{"compound": "MgAgZn", "space_group": "Imma", "method": "r²SCAN", "cell volume V [Å³]": 208.6, "number of atoms in the cell": 12, "volume per atom [Å³]": 17.39}
{"compound": "WV3C4", "space_group": "Amm2", "method": "HSE06", "unit cell volume (Z = 2) [Å³]": 183.7, "volume per atom [Å³]": 11.48}
{"compound": "Ti2NbC", "space_group": "C2/m, monoclinic", "method": "PET-OMat-S (machine-learned potential)", "volume of the unit cell [Å³]": 115.4, "number of atoms in the cell": 8}
{"compound": "C15 Au2Na", "method": "PBEsol", "volume of the conventional unit cell [Å³]": 474.1, "number of formula units Z": 8}
{"compound": "KTaO3", "space_group": "Pm-3m", "method": "SevenNet-l3i5+D3(BJ) (machine-learned potential)", "unit cell volume (Z = 1) [Å³]": 64.47, "volume per atom [Å³]": 12.89}
{"compound": "TaSnSe4", "space_group": "P2/m, monoclinic", "method": "PBE+D3(BJ)", "volume of the unit cell [Å³]": 145.3, "number of formula units Z": 1, "volume per atom [Å³]": 24.21}
{"compound": "Zr2PdGa", "space_group": "P4/mmm, tetragonal", "method": "PET-OMat-S (machine-learned potential)", "cell volume (Z = 1) [Å³]": 74.53, "volume per atom [Å³]": 18.63}
{"compound": "CaGeSiO5", "space_group": "C2/c, monoclinic", "method": "r²SCAN", "volume of the unit cell [Å³]": 346.2, "number of atoms in the cell": 32}
{"compound": "TaVWRu", "space_group": "P4mm, tetragonal", "method": "r²SCAN+D3(BJ)", "unit-cell volume (Z = 1) [Å³]": 59.77, "volume per atom [Å³]": 14.94}
{"compound": "Li6NO5I", "space_group": "F-43m, cubic", "method": "r²SCAN", "volume of the conventional unit cell [Å³]": 562.5, "number of formula units Z": 4}
{"compound": "AgCrSe2", "space_group": "R3m, rhombohedral", "method": "r²SCAN", "conventional cell volume (hexagonal axes, Z = 3) [Å³]": 254.3, "volume per atom [Å³]": 21.19}
{"compound": "VCu8", "space_group": "I4/mmm", "method": "r²SCAN", "remark": "not the ground state", "conventional cell volume [Å³]": 214.5, "number of atoms in the cell": 18}
{"compound": "Hf3TiO8", "space_group": "Pmm2, orthorhombic", "method": "LDA", "unit cell volume [Å³]": 275.4, "number of formula units Z": 2}
{"compound": "Sr2Pd3Si", "space_group": "R-3m, rhombohedral", "method": "r²SCAN", "cell volume V (hexagonal axes, Z = 3) [Å³]": 357.5}
{"compound": "CdHgZn2Se4", "space_group": "P-42m, tetragonal", "method": "PBEsol+D3(BJ)", "volume of the unit cell [Å³]": 195.9, "number of formula units Z": 1}
{"compound": "CuGaS2", "space_group": "P63/mmc", "method": "PBE+U", "cell volume (8 atoms) [Å³]": 160.8}
{"compound": "beta-LiAl", "space_group": "Fd-3m", "method": "RPBE", "conventional cell volume (Z = 8) [Å³]": 264.6}
{"compound": "Ti2AuAg", "space_group": "Pmma, orthorhombic", "method": "r²SCAN", "volume of the conventional unit cell (8 atoms) [Å³]": 134.7}
{"compound": "NaSi", "space_group": "C2/c", "method": "r²SCAN+rVV10", "conventional cell volume (32 atoms) [Å³]": 743.7}
{"compound": "TaZnAl2", "space_group": "P4/mmm, tetragonal", "method": "SevenNet-l3i5 (machine-learned potential)", "unit cell volume [Å³]": 62.23, "number of formula units Z": 1}
{"compound": "rock salt EuSe", "method": "vdW-DF-cx", "cell volume V [Å³]": 216.2, "number of formula units Z": 4}
{"compound": "CdHg3Te4", "space_group": "I-42m, tetragonal", "method": "PBEsol", "unit-cell volume [Å³]": 550.5, "number of formula units Z": 2}
{"compound": "Zn2SbTe", "space_group": "Amm2", "method": "OFR2", "unit cell volume (Z = 2) [Å³]": 181.5}
{"compound": "Ga3Nb3N8", "space_group": "Pm, monoclinic", "method": "PET-MAD-S 1.6 (machine-learned potential)", "unit cell volume (14 atoms) [Å³]": 194.4, "volume per atom [Å³]": 13.89}
{"compound": "In2AlF6", "space_group": "C2/m, monoclinic", "method": "r²SCAN+D4", "unit cell volume [Å³]": 246.0, "number of formula units Z": 2}
{"compound": "SiPCl", "space_group": "R3m, rhombohedral", "method": "r²SCAN+rVV10", "conventional cell volume (hexagonal axes, 9 atoms) [Å³]": 203.0}
{"compound": "LaTiNbO6", "space_group": "Pna21", "method": "LDA", "volume of the conventional unit cell (Z = 4) [Å³]": 434.9, "volume per atom [Å³]": 12.08}
{"compound": "BaPd6O12", "space_group": "C2/m, monoclinic", "method": "r²SCAN", "unit cell volume (76 atoms) [Å³]": 938.6}
{"compound": "NaBaCdSb", "space_group": "P4/nmm, tetragonal", "method": "r²SCAN", "cell volume V [Å³]": 266.2, "number of formula units Z": 2}
{"compound": "Ge3SnSi2N8", "space_group": "P1", "method": "PET-MAD-S 1.6 (machine-learned potential)", "conventional cell volume (14 atoms) [Å³]": 157.7, "volume per atom [Å³]": 11.26}
{"compound": "HfRuTaO7", "space_group": "P2_1/c, monoclinic", "method": "r²SCAN+rVV10", "cell volume [Å³]": 927.2, "number of atoms in the cell": 80, "volume per atom [Å³]": 11.59}
{"compound": "GeS", "space_group": "Ibam, orthorhombic", "method": "rVV10", "volume of the unit cell (Z = 8) [Å³]": 373.4, "volume per atom [Å³]": 23.34}